GaCuPt3 in #15 was studied in DFT-r2SCAN, where its elastic stiffness constant C46 equals -13.1 GPa.